DFT results

Task: estimate the r²SCAN+rVV10 result for GeClBr (C2/m).
Answer: unit cell volume 344.6 Å³ and number of formula units Z 4

Q: What does PBEsol give for ordered Cd0.5Hg0.5Se (P-4m2)?
A: The cell volume V (4 atoms) is 114.5 Å³ and the volume per atom is 28.63 Å³.

Task: estimate the PBEsol result for NiPdGe (P4/nmm).
Answer: unit cell volume (6 atoms) 79.89 Å³

Task: estimate the MACE-MPA-0 (machine-learned potential) result for Ag3AuCd2O8 (P-1).
Answer: unit cell volume 183.5 Å³, number of atoms in the cell 14 and volume per atom 13.11 Å³

Task: estimate the r²SCAN+rVV10 result for CuPdTe3 (P-3m1).
Answer: cell volume V (10 atoms) 243.4 Å³

Task: estimate the PBEsol result for Au6PbSn (P4/nmm).
Answer: unit cell volume (Z = 2) 315.5 Å³

Q: What does r²SCAN give for Na3NbO4 (C2/m)?
A: The conventional cell volume is 774.4 Å³ and the number of formula units Z is 8.

Q: What does MACE-MPA-0 (machine-learned potential) give for vanadium aluminium carbide MAX phase?
A: The conventional cell volume is 96.57 Å³, the number of formula units Z is 2 and the volume per atom is 12.07 Å³.

Q: What does HSE06 give for FeRh3AlGa (I4/mmm)?
A: The unit cell volume is 320.5 Å³ and the number of atoms in the cell is 24.

Task: estimate the r²SCANh result for La24BiIn7O48 (Cm).
Answer: cell volume 2635 Å³ and number of atoms in the cell 160

Task: estimate the PBEsol result for Sr2TiVTe6 (P-3m1).
Answer: cell volume 288.2 Å³, number of formula units Z 1 and volume per atom 28.82 Å³

Q: What does r²SCAN give for Al3BN2As2 (P3m1)?
A: The conventional cell volume is 112.3 Å³, the number of atoms in the cell is 8 and the volume per atom is 14.03 Å³.

Task: estimate the SevenNet-l3i5 (machine-learned potential) result for Ga4AlNAs4 (I-4m2).
Answer: cell volume V 416.0 Å³, number of formula units Z 2 and volume per atom 20.80 Å³

Q: What does vdW-DF3-opt1 give for SrZnIn3 (Fmm2)?
A: The volume of the unit cell (20 atoms) is 507.6 Å³ and the volume per atom is 25.38 Å³.

Q: What does r²SCAN+rVV10 give for ZrNi2Zn3 (P6/mmm)?
A: The unit-cell volume is 83.01 Å³ and the number of atoms in the cell is 6.

Q: What does r²SCAN give for cubic Laves phase LaRh2?
A: The volume of the unit cell is 447.8 Å³ and the number of atoms in the cell is 24.

Q: What does mBEEF give for Mg3N2 (P-3m1)?
A: The volume of the conventional unit cell (5 atoms) is 56.49 Å³.

Task: estimate the r²SCAN+U result for La4Co3TiO12 (P-1).
Answer: unit-cell volume (20 atoms) 239.0 Å³

Task: estimate the r²SCAN result for LiRu7Rh4 (P3m1).
Answer: cell volume V 162.8 Å³, number of formula units Z 1 and volume per atom 13.57 Å³

Q: What does PBE give for 3C-elemental silver?
A: The unit cell volume (4 atoms) is 71.18 Å³.

Q: What does r²SCAN give for UCr4C4 (I4/m)?
A: The unit cell volume is 195.5 Å³, the number of atoms in the cell is 18 and the volume per atom is 10.86 Å³.

Task: estimate the r²SCAN result for alpha-Eu2GeS4.
Answer: conventional cell volume 344.5 Å³ and number of atoms in the cell 14

Task: estimate the r²SCAN+rVV10 result for Li4Y3PuTe8 (R-3m).
Answer: unit cell volume (hexagonal axes) 1379 Å³ and number of atoms in the cell 48

Q: What does r²SCAN+rVV10 give for NaAgInBr6 (P312)?
A: The unit cell volume is 260.5 Å³ and the number of formula units Z is 1.